La₂Rh₃IrSn₄ [P4̄m2] | r2SCAN meta-GGA | energy above hull (E_hull): 11 meV/atom | atomisation energy per atom: 5.21 eV atom⁻¹ | electronic density of states at the Fermi level N(EF): 0.63 per eV per atom | γ_bare: 14.8 mJ/(mol K²) | mass density: 9.54 g cm⁻³ | SOC-corrected formation energy: -0.772 eV atom⁻¹